Q: What does r2SCAN with spin–orbit coupling give for beta-Na2S2?
A: The undoped conductivity over relaxation time (a, 900 K) is 0.00034 ×10¹⁸ per Ω m s and the undoped conductivity over relaxation time (c, 900 K) is 0.00080 ×10¹⁸ per Ω m s.